DFT results

* In<sub>2</sub>Ba<sub>2</sub>O<sub>5</sub> [No. 25]: PBEsol cell volume (9 atoms) 149.6 Å³
* Mg3ZnO4 [Pm-3m]: PET-MAD-S 1.6 (machine-learned potential) cell volume 75.11 Å³, number of formula units Z 1
* In4Pb [P-3m1]: MACE-MPA-0 (machine-learned potential) cell volume 142.4 Å³, number of formula units Z 1
* CuLaSbO [No. 129]: r2SCAN cell volume 164.4 Å³, number of formula units Z 2, volume per atom 20.55 Å³
* ScCuSe<sub>2</sub> [No. 156]: r2SCAN+D4 cell volume 82.64 Å³, number of atoms in the cell 4, volume per atom 20.66 Å³
* ZnMnSe<sub>2</sub> [No. 164]: optB88-vdW cell volume 80.19 Å³, number of atoms in the cell 4
* face-centered cubic Ag: LDA cell volume (4 atoms) 64.79 Å³
* GeI<sub>2</sub> [No. 166]: r2SCAN+rVV10 cell volume (hexagonal axes, Z = 9) 959.5 Å³
* ZnGaZr<sub>4</sub>C<sub>2</sub> [No. 187]: HSE06 cell volume 136.4 Å³, number of formula units Z 1
* Ni<sub>3</sub>CoMn<sub>4</sub> [No. 42]: PBEsol cell volume 341.7 Å³, number of atoms in the cell 32, volume per atom 10.68 Å³
* Mg<sub>2</sub>Y [No. 139]: r2SCAN cell volume (Z = 2) 155.8 Å³
* RbF·2H<sub>2</sub>O [No. 107]: r2SCAN+rVV10 cell volume 174.1 Å³, number of atoms in the cell 16
* GaScAl<sub>2</sub>N<sub>4</sub> [No. 8]: r2SCAN cell volume 149.8 Å³, number of formula units Z 2
* Ru<sub>2</sub>CaP<sub>2</sub> [No. 69]: PBEsol (remark: doubtful: it relaxed to a cell whose proportions differ from the given one's by over 8%) cell volume (20 atoms) 313.5 Å³
* MgCu<sub>2</sub>SiTeS<sub>3</sub> [No. 8]: r2SCAN cell volume 329.3 Å³, number of formula units Z 2
* ordered Zr<sub>0.5</sub>Ti<sub>0.5</sub>O<sub>2</sub> [No. 65]: PBE cell volume (12 atoms) 142.2 Å³
* AlO [No. 71]: r2SCAN cell volume (Z = 4) 100.0 Å³, volume per atom 12.50 Å³
* ordered In<sub>0.25</sub>Ga<sub>0.5</sub>Al<sub>0.25</sub>P [No. 121]: HSE06 cell volume 346.3 Å³, number of atoms in the cell 16
* AgMo [No. 51]: MACE-MPA-0 (machine-learned potential) cell volume (4 atoms) 66.45 Å³
* IrAg<sub>2</sub>Br<sub>6</sub> [No. 148]: HSE06+D3(BJ) cell volume (hexagonal axes) 672.0 Å³, number of formula units Z 3
* CdPd<sub>2</sub>La [No. 166]: PBEsol cell volume (hexagonal axes) 256.0 Å³, number of formula units Z 3, volume per atom 21.33 Å³
* α-ThSi2-type LaSi<sub>2</sub>: r2SCAN cell volume 263.0 Å³, number of formula units Z 4, volume per atom 21.92 Å³
* FeIr3 [Pm-3m]: revPBE (remark: not the ground state) cell volume (4 atoms) 56.66 Å³, volume per atom 14.17 Å³
* HgCdMgSe<sub>3</sub> [No. 156]: r2SCAN cell volume (Z = 1) 169.2 Å³
* wurtzite InSb [P63mc]: r2SCAN+D3(BJ) cell volume (Z = 2) 138.7 Å³
* PdLi<sub>2</sub> [No. 191]: r2SCAN cell volume (Z = 1) 41.46 Å³
* Ir<sub>3</sub>Zr [No. 194]: PW91 cell volume 127.7 Å³, number of formula units Z 2
* YHf8Ga3 [P4/mmm]: r2SCAN cell volume 244.7 Å³, number of formula units Z 1
* Ga<sub>2</sub>Tl<sub>2</sub>SeTe<sub>3</sub> [No. 28]: PET-OMat-S (machine-learned potential) cell volume 502.7 Å³, number of formula units Z 2
* AlSc<sub>3</sub>Si<sub>2</sub> [No. 71]: PET-OMat-S (machine-learned potential) cell volume (Z = 2) 227.1 Å³
* Ag<sub>8</sub>Re [No. 139]: r2SCAN cell volume 309.4 Å³, number of formula units Z 2
* NaCuCo2O4 [P-3m1]: r2SCAN cell volume (Z = 1) 76.32 Å³